Simulation summary

We ran SevenNet-l3i5+D3(BJ) (machine-learned potential) on Cs₂MgH₄ (I4/mmm) ([100] axis strained uniaxially by -1.6%) and found that its E_strain is 0.596 meV/atom and its applied uniaxial stress (σ > 0 for tension) is -0.618 GPa.

When Rb₂PdH₆ (Fm3̄m) ([110] axis strained uniaxially by -1.6%) is calculated with DFT (PBEsol), the E_strain is 0.258 meV/atom and the applied uniaxial stress (σ > 0 for tension) is -0.309 GPa.

We ran r2SCAN+rVV10 on 2H-MoTe2 (P63/mmc) (+3% shear strain between [11-20] and [0001]) and found that its E_strain is 1.290 meV/atom and its shearing stress is 0.525 GPa.

When Ag₂CuInS₄ (I4̄2m) (-0.8% equibiaxial strain in (001)) is calculated with r2SCAN meta-GGA, the E_strain is 0.374 meV/atom and the avg. in-plane stress (+ = tension) is -0.386 GPa.

We ran r2SCAN meta-GGA on CuAl2-type AgIn₂ (+1.5% [001] uniaxial strain, lateral dimensions fixed) (remark: doubtful: the k-mesh, or the interpolation on it, may be too coarse) and found that its E_strain is 1.363 meV/atom and its applied uniaxial stress (σ > 0 for tension) is 1.316 GPa.

When Lu₂Sc₆SbAs₇ (Imm2) ([010] axis strained uniaxially by -2%) is calculated with PET-MAD-S 1.6 (machine-learned potential), the E_strain is 5.439 meV/atom and the applied uniaxial stress (σ > 0 for tension) is -4.115 GPa.

We ran PET-OMat-S (machine-learned potential) on Mg₂Zn₂SeTe₃ (P4̄m2) (+0.75% shear deformation between [100] and [001]) and found that its E_strain is 0.118 meV/atom and its shearing stress is 0.164 GPa.

When Fe₃Ni₂ (P4/mmm) ([100] axis strained uniaxially by -0.8%) is calculated with EAM (force field), the E_strain is 0.364 meV/atom and the applied uniaxial stress (σ > 0 for tension) is -1.379 GPa.

When Y₂Mo₂O₇ (Fd3̄m) ([001] axis strained uniaxially by +1.6%) is calculated with SevenNet-l3i5 (machine-learned potential), the E_strain is 1.838 meV/atom and the applied uniaxial stress (σ > 0 for tension) is 2.898 GPa.

We ran DFT (PBEsol) on CsKBe2Br6 (Cm) (-1.5% biaxial strain in the (100) plane) and found that its E_strain is 1.707 meV/atom and its avg. in-plane stress (+ = tension) is -0.605 GPa.

When Pb₄S₂SeTe (P4mm) ([100] axis strained uniaxially by +3%) is calculated with MS-PBEl, the E_strain is 4.365 meV/atom and the applied uniaxial stress (σ > 0 for tension) is 1.538 GPa.

When La2SiO5 (C2/c) (-3% biaxial strain in the (001) plane) is calculated with r2SCAN meta-GGA, the E_strain is 10.37 meV/atom and the avg. in-plane stress (+ = tension) is -3.224 GPa.